With spin-polarised G0W0@HSE06, we obtain for Ca2CuO3 (space group Immm) a separation between the conduction band edge and the lowest unoccupied d level in G₀W₀ starting from HSE06 of 0.30 eV.
Calculations on Nb5 Te4 (space group I4/m) with r2SCAN meta-GGA yield a Drude plasma energy ħΩ_p of 2.72 eV, a root-mean-square Fermi velocity of 3.38 ×10⁵ m/s, a product of electrical resistivity ρ and carrier mean free path λ of 24.3 ×10⁻¹⁶ Ω m², a lowest plasma frequency ω_p of 2.47 eV, a largest principal value of ω_p of 3.16 eV and a resistivity–mean free path product along the best axis of 16.6 ×10⁻¹⁶ Ω m².
Calculations on Co1 Fe4 (space group Fmmm) with HSEsol yield a computed VBM–CBM gap of 0.00 eV.
Calculations on the PtTe2/1L GaTe contact with r2SCAN+rVV10 yield an unrelaxed work of separation W_sep of 0.292 J/m2, an interfacial spacing of 3.35 angstrom, a WF of the contact of 4.41 eV and a vacuum-level shift ΔE_vac upon sheet adsorption of -0.0843 eV.